Calculated properties

Cd4Hg2S4TeSe in P1, (001) biaxial strain, ε = +4.5%
functional: MACE-MPA-0 (machine-learned potential)
lowest zone-centre optic mode frequency (negative when imaginary): 18.13 cm-1

Ti2ZnGe in P4/mmm
functional: HSE06
lowest zone-centre optic mode frequency (negative when imaginary): 169.3 cm-1

Sc6GaN7 in R-3
functional: PBEsol
lowest zone-centre optic mode frequency (negative when imaginary): 132.8 cm-1
average high-frequency dielectric constant: 10.95
direction-averaged lattice contribution to the thermal conductivity at 300 K: 7.714 W/mK
phonon thermal conductivity perpendicular to the c-axis at 300 K: 7.614 W/mK
lattice thermal conductivity parallel to c (300 K): 7.915 W/mK
lattice thermal conductivity (κ_xx + κ_yy + κ_zz)/3 at 300 K with one isotope per element: 7.724 W/mK

ScAgCuIn in F-43m, (001) biaxial strain, ε = -1%
functional: r2SCAN
lowest zone-centre optic mode frequency (negative when imaginary): 103.7 cm-1

TlLaTe2 in R3m
functional: PBEsol
lowest zone-centre optic mode frequency (negative when imaginary): 44.56 cm-1
direction-averaged lattice contribution to the thermal conductivity at 300 K: 0.655 W/mK
phonon thermal conductivity perpendicular to the c-axis at 300 K: 0.716 W/mK
lattice thermal conductivity parallel to c (300 K): 0.534 W/mK
lattice thermal conductivity (κ_xx + κ_yy + κ_zz)/3 at 300 K with one isotope per element: 0.655 W/mK

MgPt2In in P4/mmm
functional: HSE06
lowest zone-centre optic mode frequency (negative when imaginary): 90.46 cm-1

Zn2Ge2P3Bi in C2
functional: r2SCAN
lowest zone-centre optic mode frequency (negative when imaginary): 68.84 cm-1

Pd7Cu in Fm-3m
functional: PET-OMat-S (machine-learned potential)
lowest zone-centre optic mode frequency (negative when imaginary): 80.99 cm-1

Sc3Rh4Zn in R-3m
functional: PET-OMat-S (machine-learned potential)
lowest zone-centre optic mode frequency (negative when imaginary): 103.5 cm-1

R-Nb2O5 in C2/m, -3% uniaxial strain along [001]
functional: HSE06
remark: doubtful
lowest zone-centre optic mode frequency (negative when imaginary): 109.2 cm-1

ZrNbGe2Sb2 in P4mm
functional: PET-OMat-S (machine-learned potential)
lowest zone-centre optic mode frequency (negative when imaginary): 98.31 cm-1

IrPd5As in P4/mmm
functional: PBEsol
lowest zone-centre optic mode frequency (negative when imaginary): 91.94 cm-1

SrSbNO2 in Ima2
functional: PET-OMAD-S (machine-learned potential)
lowest zone-centre optic mode frequency (negative when imaginary): -75.38 cm-1

Ga3SbN2 in Cmc21
functional: PET-MAD-S 1.6 (machine-learned potential)
lowest zone-centre optic mode frequency (negative when imaginary): 73.37 cm-1

PtAg3 in Pm-3m, at 8 GPa
functional: SevenNet-l3i5 (machine-learned potential)
lowest zone-centre optic mode frequency (negative when imaginary): 123.3 cm-1

Fe2P2O7 in C2/m
functional: r2SCAN
remark: doubtful: the run may have ended in a false, metastable or unconverged electronic or spin state
lowest zone-centre optic mode frequency (negative when imaginary): -1042 cm-1

Ti2CuPtGa2 in P-6m2
functional: PBEsol
lowest zone-centre optic mode frequency (negative when imaginary): 81.19 cm-1

PtPbPO6 in P312
functional: PBEsol
lowest zone-centre optic mode frequency (negative when imaginary): 84.64 cm-1

CdHg5S2Se4 in P1, (001) biaxial strain, ε = +1%
functional: PET-MAD-S 1.6 (machine-learned potential)
lowest zone-centre optic mode frequency (negative when imaginary): 19.68 cm-1

Zr2NiSn in P21/m
functional: PBEsol
lowest zone-centre optic mode frequency (negative when imaginary): 64.75 cm-1

LaZrBiO6 in P312
functional: MACE-MPA-0 (machine-learned potential)
lowest zone-centre optic mode frequency (negative when imaginary): 77.70 cm-1

HfNbWC2 in R3m
functional: PBEsol
lowest zone-centre optic mode frequency (negative when imaginary): 102.0 cm-1
phonon contribution to the basal-plane electrical resistivity at 300 K: 21.58 μΩ-cm
phonon resistivity ρ_ph parallel to c at T = 300 K: 18.14 μΩ-cm
electron-phonon coupling strength λ: 0.370
conduction-electron mean free path at 300 K: 8.275 nm

Mg2Sb2O7 in C2/m
functional: HSE06
lowest zone-centre optic mode frequency (negative when imaginary): 77.21 cm-1

BaMgCu in P4/nmm, lattice parameters set to BaMgAu values
functional: HISS
remark: doubtful: it relaxed to a cell whose proportions differ from the given one's by over 8%
lowest zone-centre optic mode frequency (negative when imaginary): 53.29 cm-1